{"formula": "hcp Tb", "sg": "P63/mmc", "xc": "AM05", "remark": "4f moments left out", "Tb spin moment [Bohr magnetons]": 0.00, "experiment": "ordered moment 9.5 μB (hcp, for Tb, neutron diffraction)"}